Calculated properties

crystal & symmetry & theory & energy above the convex hull [meV/atom] & atomisation energy per atom [eV/atom] & DOS at the Fermi level [per eV per atom] & bare Sommerfeld coefficient [mJ/(mol K²)] & calculated density [g cm⁻³] \\
\hline
Cr$_{2}$La$_{2}$C$_{3}$ & C2/m & r2SCAN meta-GGA & 42 & 5.57 & 0.42 & 6.93 & 6.64 \\